With r²SCAN, we obtain for BaAg6Au6 (Immm, #71) a formation energy relative to the convex hull of 28 meV atom⁻¹, an atomisation energy per atom of 3.28 eV atom⁻¹, an electronic density of states at the Fermi level N(EF) of 0.25 per eV per atom, a band value of the electronic specific heat coefficient of 7.8 mJ/(mol K²), a D_calc of 12.69 g cm⁻³ and a DFT+SOC formation energy of -0.226 eV atom⁻¹.